Simulation summary

Task: estimate the GFN1-xTB (tight binding) result for In5Al2P4As3 (space group R3m).
Answer: unit cell volume (hexagonal axes) 1051 Å³, number of atoms in the cell 42 and volume per atom 25.04 Å³

Task: estimate the BLYP result for RbCdIrI2Br2Cl2 (space group P1).
Answer: unit cell volume 344.8 Å³ and number of atoms in the cell 9

Q: What does PBEsol give for Sr2HfBiO6 (space group P-1) (remark: doubtful: it relaxed to a cell whose proportions differ from the given one's by over 8%)?
A: The unit cell volume (10 atoms) is 145.0 Å³ and the volume per atom is 14.50 Å³.

Q: What does PET-OMat-S (machine-learned potential) give for La5PtZn4 (space group P4/mmm)?
A: The unit cell volume (10 atoms) is 262.9 Å³.

Q: What does r2SCAN give for HfSiSe (space group P4/nmm)?
A: The unit cell volume (Z = 2) is 115.7 Å³.

Task: estimate the r²SCAN+D3(BJ) result for GeIBr2 (space group C2/m).
Answer: unit cell volume 610.4 Å³ and number of formula units Z 4

Task: estimate the r2SCAN result for CaMgSi2O6 (space group C2/c).
Answer: unit cell volume 499.6 Å³ and number of formula units Z 4

Task: estimate the PBE result for Al (space group Im-3m).
Answer: unit cell volume (2 atoms) 33.86 Å³